## Cd3Hg2Se5 [R3m]
r2SCAN meta-GGA results
unit cell volume (hexagonal axes, 30 atoms): 876.5 Å³

## GaSe<sub>2</sub> [Pnnm, #58]
vdW-DF-cx results
unit cell volume: 298.6 Å³
number of atoms in the cell: 12
volume per atom: 24.88 Å³

## Mg2GaSbN4 [Pmn21]
HSE06 hybrid DFT results
unit cell volume: 204.5 Å³
number of atoms in the cell: 16

## Li<sub>2</sub>Pt<sub>2</sub>Ga<sub>3</sub>Si [P-4m2, #115]
r2SCAN meta-GGA results
volume of the unit cell (Z = 1): 111.4 Å³

## Ca<sub>2</sub>Co<sub>12</sub>P<sub>7</sub> [P-6, #174]
r2SCAN meta-GGA results
conventional cell volume (Z = 1): 248.0 Å³

## Nb3Al5As [C2]
r²SCAN+SOC results
unit cell volume (Z = 2): 295.5 Å³
volume per atom: 16.41 Å³

## CaRuAsF [P4/nmm, #129]
DFT (PBEsol) results
conventional cell volume (Z = 2): 129.7 Å³

## RuPdPtO<sub>6</sub> [P312, #149]
r²SCAN+rVV10 results
volume of the conventional unit cell (9 atoms): 102.4 Å³

## MgNi<sub>4</sub>O<sub>5</sub> [P6<sub>3</sub>/mmc, #194]
r²SCAN+U results
unit cell volume: 183.8 Å³
number of atoms in the cell: 20

## InAlBi2 [R-3m]
DFT (PBEsol) results
conventional cell volume (hexagonal axes): 333.0 Å³
number of atoms in the cell: 12
volume per atom: 27.75 Å³

## LiRh6Si4 [P-6m2]
r2SCAN meta-GGA results
conventional cell volume: 153.6 Å³
number of formula units Z: 1

## CsUZrTe<sub>5</sub> [Pmma, #51]
r2SCAN meta-GGA results
unit-cell volume: 584.2 Å³
number of formula units Z: 2